First-principles data

triclinic Au5GeIn4 in P1, #1; r²SCAN; number of 4s electrons per germanium atom in filled states 1.7; centre of gravity of the occupied Ge 4s states with respect to the Fermi energy -8.26 eV; number of 4p electrons per germanium atom in filled states 2.7; centre of gravity of the occupied Ge 4p states with respect to the Fermi energy -3.71 eV
monoclinic AsS3Sc6Se2 in C2/m, #12; r²SCAN; number of 3d electrons per scandium atom in filled states 1.9; centre of gravity of the occupied Sc 3d states with respect to the Fermi energy -3.40 eV; number of 4s electrons per arsenic atom in filled states 1.6; centre of gravity of the occupied As 4s states with respect to the Fermi energy -11.75 eV; number of 4p electrons per arsenic atom in filled states 4.1; centre of gravity of the occupied As 4p states with respect to the Fermi energy -3.45 eV
orthorhombic Al2Au3Cu in Imma, #74; r²SCAN; number of 3d electrons per copper atom in filled states 9.8; centre of gravity of the occupied Cu 3d states with respect to the Fermi energy -2.75 eV; number of 5d electrons per gold atom in filled states 9.6; centre of gravity of the occupied Au 5d states with respect to the Fermi energy -5.76 eV; number of 3p electrons per aluminum atom in filled states 2.5; centre of gravity of the occupied Al 3p states with respect to the Fermi energy -4.94 eV
Ba4Ti11O26 in P1; r²SCAN; number of 5p electrons per barium atom in filled states 5.9; band center ε_5p − E_VBM of occupied Ba states -10.16 eV; number of 3d electrons per titanium atom in filled states 2.0; band center ε_3d − E_VBM of occupied Ti states -2.74 eV; number of 2p electrons per oxygen atom in filled states 4.9; band center ε_2p − E_VBM of occupied O states -1.95 eV
monoclinic As2F8Zn in C2/c, #15; r2SCAN+rVV10; number of 3d electrons per zinc atom in filled states 10; band center ε_3d − E_VBM of occupied Zn states -3.49 eV; number of 4s electrons per arsenic atom in filled states 1.6; band center ε_4s − E_VBM of occupied As states -6.29 eV; number of 4p electrons per arsenic atom in filled states 1.3; band center ε_4p − E_VBM of occupied As states -4.27 eV
Ag4AuGa in Amm2; r²SCAN; number of 4p electrons per gallium atom in filled states 2.5; centre of gravity of the occupied Ga 4p states with respect to the Fermi energy -3.53 eV
orthorhombic Ba4CuSi20Zn2 in Ama2, #40; r²SCAN; number of 5p electrons per barium atom in filled states 6.0; centre of gravity of the occupied Ba 5p states with respect to the Fermi energy -14.52 eV; number of 3d electrons per copper atom in filled states 9.7; centre of gravity of the occupied Cu 3d states with respect to the Fermi energy -3.56 eV; number of 3d electrons per zinc atom in filled states 9.9; centre of gravity of the occupied Zn 3d states with respect to the Fermi energy -7.73 eV
hexagonal Be3F9KV in P-6c2, #188; r2SCAN+U; number of 3p electrons per potassium atom in filled states 6.0; band center ε_3p − E_VBM of occupied K states -14.06 eV; number of 3d electrons per vanadium atom in filled states 3.4; band center ε_3d − E_VBM of occupied V states -0.58 eV; number of 2p electrons per fluorine atom in filled states 5.6; band center ε_2p − E_VBM of occupied F states -6.71 eV
orthorhombic Ga2PtSc in Cmcm, #63; r²SCAN; number of 4p electrons per gallium atom in filled states 2.4; centre of gravity of the occupied Ga 4p states with respect to the Fermi energy -3.51 eV
Ca3NpO6 in R-3; r2SCAN+U; number of 6d electrons per neptunium atom in filled states 1.7; band center ε_6d − E_VBM of occupied Np states -2.91 eV; number of 5f electrons per neptunium atom in filled states 3.5; band center ε_5f − E_VBM of occupied Np states -1.17 eV; number of 2p electrons per oxygen atom in filled states 4.9; band center ε_2p − E_VBM of occupied O states -1.72 eV
C6H15NO4 in C2; r2SCAN+rVV10; number of 2p electrons per nitrogen atom in filled states 3.8; band center ε_2p − E_VBM of occupied N states -7.28 eV
orthorhombic calcium ferrite in Cmcm, #63; r2SCAN+U; number of 3d electrons per iron atom in filled states 5.7; band center ε_3d − E_VBM of occupied Fe states -5.76 eV; number of 2p electrons per oxygen atom in filled states 5.2; band center ε_2p − E_VBM of occupied O states -2.64 eV